| crystal | symmetry | system | theory | result |
|---|---|---|---|---|
| cubic Ba2Ru3O9 | I23, #197 | double counting: following, bands: r2scan, kelvin: 600 | r²SCAN+DMFT at 600 K, paramagnetic | paramagnet's gap by DMFT 0.0 eV; lasting local moment by DMFT 1.12 μB; instantaneous local moment by DMFT 1.94 μB |
| cubic Ti6AuSb | Pm-3, #200 | - | PBEsol+DMFT at 600 K with a fixed double counting, paramagnetic | paramagnet's gap by DMFT 0.0 eV; mass enhancement by DMFT 1.21; electronic heat capacity coefficient γ by DMFT, per formula unit 16.8 mJ/(mol K²); instantaneous local moment by DMFT 1.679 μB; lasting local moment by DMFT 0.16 μB |
| cubic TiW2Mn | F-43m, #216 | j: 0.9, double counting: fixed, bands: r2scan, kelvin: 600 | r²SCAN+DMFT at 600 K with J = 0.9 eV and a fixed double counting, paramagnetic | paramagnet's gap by DMFT 0.0 eV; mass enhancement by DMFT 1.27; paramagnet's largest lasting local moment along one axis by DMFT 0.41 μB |
| half-Heusler VCoSb | - | double counting: fixed, bands: pbesol, kelvin: 600 | PBEsol+DMFT at 600 K with a fixed double counting, paramagnetic | paramagnet's gap by DMFT 0.0 eV; mass enhancement by DMFT 1.90; electronic heat capacity coefficient γ by DMFT, per formula unit 44.2 mJ/(mol K²); paramagnet's largest lasting local moment along one axis by DMFT 1.20 μB; largest instantaneous local moment along one axis by DMFT 2.20 μB |
| MgFe3Ni4Sb4 | P-43m | u: 6.2, double counting: fixed, bands: r2scan, kelvin: 600 | r²SCAN+DMFT at 600 K with U = 6.2 eV and a fixed double counting, paramagnetic | paramagnet's gap by DMFT 0.0 eV; paramagnet's largest lasting local moment along one axis by DMFT 2.66 μB; largest instantaneous local moment along one axis by DMFT 2.84 μB |
| Nb3V2Te4 | C2/m | double counting: fixed, bands: pbesol, kelvin: 600 | PBEsol+DMFT at 600 K with a fixed double counting, paramagnetic | paramagnet's gap by DMFT 0.0 eV; mass enhancement by DMFT 1.46; electronic heat capacity coefficient γ by DMFT, per formula unit 25.7 mJ/(mol K²); paramagnet's largest lasting local moment along one axis by DMFT 0.70 μB; largest instantaneous local moment along one axis by DMFT 2.07 μB |
| orthorhombic Ta3NiB3 | Cmcm, #63 | - | r²SCAN+DMFT at 600 K with a fixed double counting, paramagnetic | paramagnet's gap by DMFT 0.0 eV; mass enhancement by DMFT 1.08 |
| hexagonal ordered Zr0.5Ti0.5Mn2 | P63mc, #186 | double counting: fixed, bands: r2scan, kelvin: 600 | r²SCAN+DMFT at 600 K with a fixed double counting, paramagnetic | paramagnet's gap by DMFT 0.0 eV; paramagnet's largest lasting local moment along one axis by DMFT 1.02 μB; largest instantaneous local moment along one axis by DMFT 2.34 μB |